We ran a dielectric-dependent hybrid with spin–orbit coupling on the PbHfO$_{3}$/Sr$_{0.5}$Ca$_{0.5}$Zr$_{0.25}$Hf$_{0.75}$O$_{3}$ heterojunction, pseudomorphic on PbSnO$_{3}$(001) and found that its VBO (PbHfO$_{3}$ relative to Sr$_{0.5}$Ca$_{0.5}$Zr$_{0.25}$Hf$_{0.75}$O$_{3}$) is 1.222 eV, its calculated E$_{g}$(PbHfO$_{3}$) is 3.543 eV and its calculated E$_{g}$(Sr$_{0.5}$Ca$_{0.5}$Zr$_{0.25}$Hf$_{0.75}$O$_{3}$) is 6.317 eV.

We ran HSE06 with spin–orbit coupling on Ge/In0.0625Al0.1875Ga0.75As0.75P0.25 on Ge(110) and found that its VBO (Ge relative to In$_{0.0625}$Al$_{0.1875}$Ga$_{0.75}$As$_{0.75}$P$_{0.25}$) is 0.803 eV, its calculated E$_{g}$(Ge) is 0.716 eV and its calculated E$_{g}$(In$_{0.0625}$Al$_{0.1875}$Ga$_{0.75}$As$_{0.75}$P$_{0.25}$) is 1.681 eV.